r²SCAN, for the best-conducting or the mean polarisation predicts that rhombohedral ordered AgTe<sub>0.25</sub>S<sub>1.75</sub> (R3) has an energy of the lowest plasmon for the best-conducting or the mean polarisation of 1.85 eV.
r²SCAN, for the best-conducting or the mean polarisation predicts that hexagonal RuTe<sub>2</sub>Zr<sub>6</sub> (P-62m) (wavelength: 633, thickness: 10) (remark: above a zero of ε1 at 3.06 eV that is too damped to count) has an energy of the lowest plasmon for the best-conducting or the mean polarisation of 17.97 eV.
PBE, for the best-conducting or the mean polarisation predicts that tetragonal BiTeY (P4/nmm) (wavelength: 633, thickness: 10) has an energy of the lowest plasmon for the best-conducting or the mean polarisation of 15.29 eV.
r²SCAN, for the best-conducting or the mean polarisation predicts that cubic AsLiPt (F-43m) (remark: above a zero of ε1 at 2.95 eV that is too damped to count) has an energy of the lowest plasmon for the best-conducting or the mean polarisation of 3.94 eV.